Computed values

| Formula | Symmetry | Theory | Remark | Result |
|---|---|---|---|---|
| LuLiO2 | P63/mmc, no. 194 | GGA-PBEsol | - | calculated band gap 2.74 eV |
| Ga4AlP4As | I-4m2, no. 119 | GGA-PBEsol | without LO-TO splitting | highest optical phonon frequency at Γ 448 cm-1 |
| BiScO4 | P2/c, no. 13 | HSE | - | calculated band gap 2.60 eV |
| Cu3Te4 | C2/m, no. 12 | r²SCAN+rVV10 | - | Cu 3d orbital occupancy per atom 9.7; centroid of the occupied Cu 3d PDOS (EF = 0) -3.14 eV; Te 5s orbital occupancy per atom 1.9; centroid of the occupied Te 5s PDOS (EF = 0) -11.68 eV; Te 5p orbital occupancy per atom 4.3; centroid of the occupied Te 5p PDOS (EF = 0) -3.37 eV |